Simulation summary

[DFT (r2SCAN)] LuGaO (P21/c, monoclinic): unit cell volume = 1149 Å³, number of atoms in the cell = 72
[DFT (PBEsol)] Mg3CdTi4N8 (P1, triclinic): unit cell volume = 202.1 Å³, number of atoms in the cell = 16
[DFT (PBEsol)] KRbTl2O2 (Cm, monoclinic): unit cell volume = 289.5 Å³, number of formula units Z = 2, volume per atom = 24.13 Å³
[DFT (PBEsol)] Ti4CuZn (P4/mmm): unit cell volume = 91.50 Å³, number of formula units Z = 1
[PET-OMat-S (machine-learned potential)] Ca3ScNSb2 (Immm, orthorhombic): unit cell volume = 343.4 Å³, number of formula units Z = 2
[DFT (PBE)] B4AlAs5 (Imm2, orthorhombic): unit cell volume (20 atoms) = 313.2 Å³, volume per atom = 15.66 Å³
[DFT (LDA)] MgLaPdSi2 (I-4m2, tetragonal): unit cell volume (Z = 2) = 184.2 Å³
[DFT (r2SCAN)] FrPaF6 (R-3): unit cell volume (hexagonal axes, 24 atoms) = 487.7 Å³, volume per atom = 20.32 Å³